| Compound | Space group | System | measured | Method | Remark | Electronic heat capacity coefficient γ [mJ/(mol K²)] |
|---|---|---|---|---|---|---|
| D022 VNi3 | - | - | - | PBEsol+DMFT | - | 7.500 |
| γ′-TaCo3 | - | +0.8% biaxial strain parallel to (111) | - | PBEsol+DMFT | - | 11.636 |
| DyY2PdIn5 | No. 38 | - | - | PBEsol+DMFT | - | 7.227 |
| NbZrGe2As2 | No. 99 | same cell size and shape as HfZrGe2As2 | - | PBEsol+DMFT | - | 3.924 |
| YRuPO | P4/nmm | - | - | PBEsol+DMFT | - | 3.944 |
| MnCo | Pmma | (100) surface, 11.6 Å film | - | PBEsol+DMFT | - | 11.774 |
| AgCo4Sn | No. 216 | - | - | PBEsol+DMFT | - | 71.28 |
| Ir5Co7 | No. 156 | - | - | PBEsol+DMFT | not the ground state | 138.7 |
| tricobalt nitride (Co3N) | No. 182 | - | - | PBEsol+DMFT | - | 44.60 |
| TiAuAlGa | No. 47 | - | - | PBEsol+DMFT | - | 5.692 |
| Ni6InSb | P-6m2 | - | - | PBEsol+DMFT | - | 15.744 |
| PtFeP2 | No. 11 | same cell size and shape as RuFeP2 | - | PBEsol+DMFT | - | 6.620 |
| Nb3Mn5Co3Zn | No. 156 | - | - | PBEsol+DMFT | - | 44.05 |
| MoSeTe | No. 186 | - | - | PBEsol+DMFT | - | 1.887 |
| PdNiTe4 | No. 10 | applied [001]–[010] shear of +2.25% | - | PBEsol+DMFT | - | 7.056 |
| IrCo5Al6 | No. 65 | - | - | PBEsol+DMFT | - | 16.76 |
| CoPdB2 | P21/c | - | - | PBEsol+DMFT | - | 7.172 |
| Ru4RhNi3 | Imm2 | - | - | PBEsol+DMFT | - | 30.656 |
| Sc3RuAg2 | No. 123 | - | - | PBEsol+DMFT | - | 8.910 |
| C54 TiSi2 | Fddd | -1% biaxial strain in the (010) plane | unstrained TiSi2 (face-centred orthorhombic, Fddd): Sommerfeld coefficient = 3.36 mJ/(mol K²) (single crystal, low-temperature heat capacity) | PBEsol+DMFT | - | 2.877 |
| Ir3CoSi2 | Pmc21 | - | - | PBEsol+DMFT | - | 10.926 |
| Hf4Ni3 | P6/mmm | - | - | PBEsol+DMFT | - | 11.991 |
| MgV4InN2 | No. 187 | - | - | PBEsol+DMFT | - | 20.032 |
| Rh2Au3 | I4/mmm | - | - | PBEsol+DMFT | - | 28.330 |